DFT results

compound & space group & functional & remark & result \\
\hline
Cd5Hg2Se7 & R3m & PBEsol & - & unit cell volume (hexagonal axes, 42 atoms) 1196 Å³ \\
GaInSe$_2$I$_2$ & Cm & LDA & - & volume of the conventional unit cell 373.3 Å³; number of atoms in the cell 12 \\
NaCuS & P4/nmm & PET-MAD-S 1.6 (machine-learned potential) & - & unit-cell volume (6 atoms) 99.30 Å³ \\
wurtzite AlSb & - & PBEsol+D3(BJ) & - & volume of the conventional unit cell 113.0 Å³; number of atoms in the cell 4 \\
Ca3CuN2O & P4/mmm & LDA & - & volume of the conventional unit cell 98.74 Å³; number of atoms in the cell 7 \\
Co$_8$NbTi$_3$ & R3m & PBEsol & - & cell volume V (hexagonal axes, 36 atoms) 424.9 Å³ \\
GaInPSb & P3m1 & PBEsol & - & unit-cell volume 107.5 Å³; number of atoms in the cell 4 \\
VNiCaO$_5$ & P$\bar{1}$ & r2SCAN+U & - & volume of the conventional unit cell 188.8 Å³; number of formula units Z 2 \\
Mg$_3$Y$_2$La$_3$ & Immm & r2SCAN & - & volume of the conventional unit cell 510.6 Å³; number of formula units Z 2 \\
Ag$_5$Pd$_4$ & I4/mmm & r2SCAN & - & volume of the unit cell (Z = 2) 291.3 Å³ \\
Sr$_2$Cs$_3$Cl$_7$ & I4/mmm & r2SCAN & - & cell volume V 913.4 Å³; number of atoms in the cell 24 \\
CaCsSbCl$_6$ & P312 & r2SCAN & - & volume of the unit cell (9 atoms) 332.4 Å³ \\
fluorite-type PtSn2 & Fm-3m & HISS+SOC & - & volume of the conventional unit cell 265.3 Å³; number of formula units Z 4; volume per atom 22.11 Å³ \\
Cu$_2$Ba$_4$O$_3$Se$_3$ & Cm & r2SCAN+D4 & - & cell volume V (24 atoms) 562.4 Å³; volume per atom 23.43 Å³ \\
TiGaLaSrO$_6$ & R3 & r2SCAN & - & conventional cell volume (hexagonal axes) 354.6 Å³; number of formula units Z 3 \\
Lu$_6$B$_4$O$_{22}$C$_4$ & C2/c & r2SCAN & - & volume of the unit cell 1855 Å³; number of atoms in the cell 144 \\
ZrRhPt & P63/mmc & vdW-DF-cx & - & cell volume V 97.85 Å³; number of formula units Z 2 \\
GaSi$_2$As & Pmn2$_1$ & r2SCAN & - & cell volume 171.3 Å³; number of formula units Z 2; volume per atom 21.41 Å³ \\
AlCa$_2$Sr & P4/mmm & HSE12s & - & cell volume (4 atoms) 150.6 Å³ \\
RhLiS$_2$ & P$\bar{3}$m1 & r2SCAN & - & volume of the unit cell 62.84 Å³; number of formula units Z 1 \\
Pd$_2$BaAs$_2$ & P4/mmm & PET-OMat-S (machine-learned potential) & doubtful: it relaxed to a cell whose proportions differ from the given one's by over 8% & volume of the conventional unit cell (Z = 1) 113.9 Å³ \\
NbPt3 & Pm-3m & r2SCAN & - & cell volume V (4 atoms) 62.74 Å³ \\
BaBiF6 & C2/m & r2SCAN+D3(BJ) & - & unit cell volume (Z = 2) 256.9 Å³ \\
HgAg$_2$Br$_2$I$_2$ & P1 & HSE06 & - & unit cell volume (Z = 1) 256.9 Å³ \\